Computed values

Calculations on monoclinic Cu2Be3Se4 (C2) with r²SCAN yield a crystal density of 5.02 g/cm3 and a cohesive energy per atom of 3.82 eV/atom.

Calculations on K2Be2TeS4 (Cmcm) with r2SCAN+rVV10 yield a crystal density of 2.79 g/cm3, an energy relative to the most stable decomposition products of 76 meV atom⁻¹ and a cohesive energy per atom of 3.74 eV/atom.

Calculations on cubic KNbCl6 (F-43m) with r2SCAN+rVV10 yield a crystal density of 2.46 g/cm3 and a cohesive energy per atom of 3.72 eV/atom.

Calculations on Cs3AgF6 (I4/mmm) with r2SCAN+rVV10 yield a crystal density of 4.83 g/cm3 and a cohesive energy per atom of 3.42 eV/atom.

Calculations on CsCl-type FeRh with r²SCAN yield a crystal density of 9.84 g/cm3, an energy relative to the most stable decomposition products of -33 meV atom⁻¹, a cohesive energy per atom of 5.29 eV/atom and an electronic DOS g(EF) of 0.86 per eV per atom.

Calculations on half-Heusler LiMgAs with r²SCAN yield a crystal density of 3.01 g/cm3, an energy relative to the most stable decomposition products of -88 meV atom⁻¹ and a cohesive energy per atom of 2.95 eV/atom.

With r2SCAN+U, we obtain for rhombohedral MgNiTc2O6 (R3) a crystal density of 5.92 g/cm3 and an energy relative to the most stable decomposition products of 26 meV atom⁻¹.

Calculations on cubic MnNiIrAl (F-43m) with r²SCAN yield a crystal density of 10.57 g/cm3, a cohesive energy per atom of 5.30 eV/atom and an electronic DOS g(EF) of 0.233 per eV per atom.